DFT results

- In2AlBi3 [P3m1]: PBEsol unit cell volume (Z = 1) 215.1 Å³
- TaSi₂C₃ [Imm2, No. 44]: PET-OMat-S (machine-learned potential) unit cell volume 140.2 Å³, number of formula units Z 2
- V₂CaO₆ [C2/m, No. 12]: r2SCAN unit cell volume (18 atoms) 255.7 Å³
- Ta₂Te₃ [P2₁/m, No. 11]: r2SCAN+rVV10 unit cell volume 262.6 Å³, number of atoms in the cell 10, volume per atom 26.26 Å³